DFT results

We ran GGA-PBE on CNNbZr (space group P3m1) and found that its volume of the unit cell (Z = 1) is 46.85 Å³.
When Ti3InCN (space group P-3m1) is calculated with r2SCAN meta-GGA, the volume of the unit cell (Z = 2) is 156.5 Å³ and the volume per atom is 13.04 Å³.
We ran r2SCAN meta-GGA on InMgRh2 (space group Fm-3m) and found that its volume of the unit cell is 249.2 Å³, its number of atoms in the cell is 16 and its volume per atom is 15.57 Å³.
When CdI (space group P-3m1) is calculated with r2SCAN+rVV10, the volume of the unit cell is 148.2 Å³ and the number of atoms in the cell is 4.
We ran PET-OMAD-S (machine-learned potential) on CsAgO (space group I4/mmm) and found that its volume of the unit cell (Z = 8) is 626.8 Å³.
We ran GGA-PBEsol on Co4HfRh (space group F-43m) and found that its volume of the unit cell (24 atoms) is 297.5 Å³ and its volume per atom is 12.40 Å³.
We ran r2SCAN+D4 on ThCO (space group C2/m) and found that its volume of the unit cell (12 atoms) is 183.2 Å³.
We ran GGA-PBEsol on Zr3Ti3CoS2 (space group P-62m) and found that its volume of the unit cell is 141.3 Å³ and its number of formula units Z is 1.
We ran HSE06 hybrid DFT on BaCuIn5 (space group P4/mmm) and found that its volume of the unit cell is 187.3 Å³, its number of formula units Z is 1 and its volume per atom is 26.76 Å³.
When NiOZr3 (space group Cmcm) is calculated with r2SCAN meta-GGA, the volume of the unit cell (Z = 4) is 320.9 Å³ and the volume per atom is 16.04 Å³.
When Hf2N3Y (space group I4/mmm) is calculated with r2SCAN meta-GGA, the volume of the unit cell is 148.9 Å³ and the number of atoms in the cell is 12.
We ran PET-OMat-S+D3(BJ) (machine-learned potential) on Al3BrHg3I2S3 (space group P31m) and found that its volume of the unit cell is 342.7 Å³ and its number of formula units Z is 1.